According to r2SCAN with HSE06 band edges, Zr replacing Er in ScEr3K4O8 (space group No. 166) (optimal growth conditions for forming the defect) (remark: further charges may be stable) has a formation energy with Fermi level in mid gap of -1.20 eV.